Calculated properties

At the PW91+SOC level, cubic dimagnesium stannide ((001)-plane biaxial strain: +2%) shows a DOS near EF (about ±0.2 eV) of 0.102 states/eV per atom.
At the LDA (VWN) level, fluorite-type cobalt disilicide in Fm-3m, No. 225 (at 20 gigapascals) shows a DOS near EF (about ±0.2 eV) of 0.307 states/eV per atom and an average electron speed at the Fermi level of 8.043 10⁵ m/s.
According to PBEsol, InAuPdAg in P3m1 has a DOS near EF (about ±0.2 eV) of 0.302 states/eV per atom, an average electron speed at the Fermi level of 8.672 10⁵ m/s, an elastic modulus C11 of 97.44 GPa, an elastic modulus C12 of 108.2 GPa, an elastic modulus C13 of 82.34 GPa and an elastic modulus C33 of 194.6 GPa.
At the vdW-DF-C09 level, a freestanding sheet of LuNbSe6 in Pm, No. 6 (layer number N = 1) (remark: doubtful) shows a DOS near EF (about ±0.2 eV) of 0.228 states/eV per atom.
At the PBE level, full-Heusler LiPd2Ge (uniaxial [001] strain of -3%) shows a DOS near EF (about ±0.2 eV) of 0.481 states/eV per atom, an average electron speed at the Fermi level of 6.572 10⁵ m/s and a uniaxial stress (+ tensile, − compressive) of -0.232 GPa.
According to LAK, Pd3Cu3Sn2 in R-3m, No. 166 (at 16 gigapascals) has a DOS near EF (about ±0.2 eV) of 0.247 states/eV per atom.
According to LDA, B2 ScPt in Pm-3m has a DOS near EF (about ±0.2 eV) of 0.600 states/eV per atom and an average electron speed at the Fermi level of 7.552 10⁵ m/s.
At the vdW-DF-cx level, AuIn2Sn in P-6m2 (on the lattice of AuAg2Sn) shows a DOS near EF (about ±0.2 eV) of 0.352 states/eV per atom.
According to r2SCAN, AgAl3 in P-6m2, No. 187 has a DOS near EF (about ±0.2 eV) of 0.312 states/eV per atom and an average electron speed at the Fermi level of 10.80 10⁵ m/s.
According to PBE, lutecium in P6_3/mmc, No. 194 (at 1 gigapascals) has a DOS near EF (about ±0.2 eV) of 1.673 states/eV per atom and an average electron speed at the Fermi level of 3.107 10⁵ m/s.
According to PBEsol, Ge2SiC in P-4m2, No. 115 (uniaxial [001] strain of -1%) has a DOS near EF (about ±0.2 eV) of 0.065 states/eV per atom, a modulus of rigidity (Hill average) of 75.01 GPa, a Hill Young's modulus EH of 184.4 GPa, an elastic modulus C11 of 202.0 GPa, an elastic modulus C12 of 56.57 GPa and an elastic modulus C13 of 75.19 GPa.
According to WC, Ta3Ag in Pm-3m, No. 221 has a DOS near EF (about ±0.2 eV) of 1.173 states/eV per atom and an average electron speed at the Fermi level of 3.738 10⁵ m/s.
At the PBE level, AuSbTe2 in R3m, No. 160 shows a DOS near EF (about ±0.2 eV) of 0.598 states/eV per atom and an average electron speed at the Fermi level of 8.058 10⁵ m/s.
According to PBE, ZrTi3N2 in Amm2, No. 38 has a DOS near EF (about ±0.2 eV) of 0.510 states/eV per atom.
At the PBEsol level, TaMo in P4/nmm shows a DOS near EF (about ±0.2 eV) of 0.583 states/eV per atom, an average electron speed at the Fermi level of 7.337 10⁵ m/s, an unscreened plasma energy averaged over polarisation directions of 7.576 eV, a bare in-plane plasma frequency ωp,ab of 7.733 eV, a Drude plasma energy ħω_p along the c axis of 7.250 eV and an orientationally averaged ρλ figure of merit of 7.189 10⁻¹⁶ Ω m².
At the LDA level, SrAu2Si2 in I4/mmm, No. 139 shows a DOS near EF (about ±0.2 eV) of 0.304 states/eV per atom.